rhombohedral Cu₂Cr₃TiS₈ (copper chromium titanium sulfide) [R3̄m, #166], at a temperature of 600 K; r2SCAN meta-GGA; cubic forces at classical thermal displacements percent of harmonic 26; four phonon percent of heat carrying phonons scattering 16; tunnelling percent of conductivity 7
tetragonal UIrSi₃ (uranium iridium silicide) [I4mm, #107], (001) face, terminated by Ir over 2 Si; r2SCAN meta-GGA; work function 4.48 eV
tetragonal intermetallic TaPd₉Al₂ [P4/mmm, #123]; r2SCAN meta-GGA; states at Fermi level with spin-orbit coupling 0.36 per eV per atom
Zn2GeSe4 [I-42m]; r2SCAN meta-GGA; calculated Kane energy of the transition across the least direct gap 2.96 eV
monoclinic Tl₂HfSe₃ (thallium hafnium selenide) [P2₁/m, #11], Tl antisite on the Se site, site multiplicity 2, Wyckoff letter e, coordinates 0.45 0.25 0.29; r²SCAN+rVV10 with HSE06 band edges (remark: further charges may be stable); zero phonon line (electron capture at charge +2) 0.58 eV; relaxation energy (electron capture at charge +2) 0.25 eV; mean phonon energy (electron capture at charge +2) 12 meV; lower bound on the Huang Rhys factor (electron capture at charge +2) 20.9; classical barrier to nonradiative capture (electron capture at charge +2) 0.11 eV; emission peak if radiative (electron capture at charge +2) 0.33 eV
MgAg2Zn9 [P6/mmm]; r2SCAN meta-GGA; wavelength (dip in reflectance) 660 nm; reflectance (dip in reflectance) 76 %
InSnTe3 [C2/m]; r²SCAN+rVV10; elastic constant (C44) 9.2 GPa; elastic constant (C55) 7.3 GPa; elastic constant (C66) 16.5 GPa; elastic constant (C15) 9.8 GPa; elastic constant (C25) -2.7 GPa; elastic constant (C35) 2.5 GPa
monoclinic ordered Hg₀.₂Cd₀.₈O [C2/m, #12], (010) face, terminated by HgCd₄O₅ over HgCd₄O₅; r2SCAN meta-GGA; surface energy 1.27 J/m2